## Ni3Ge on Ge(001)
r²SCAN with HSE06 band edges results
Schottky barrier height for electrons: 0.73 eV
Schottky barrier height for holes: -0.08 eV

## Sc on an InAlP2(001) substrate
r²SCAN with HSE06 band edges results
remark: this method failed a lab check: a barrier's change between two contacts on one III–V crystal; this method failed a lab check: a barrier's change between two nitrides or other such compounds on Si or Ge
Schottky barrier height for electrons: 0.632 eV
Schottky barrier height for holes: 1.60 eV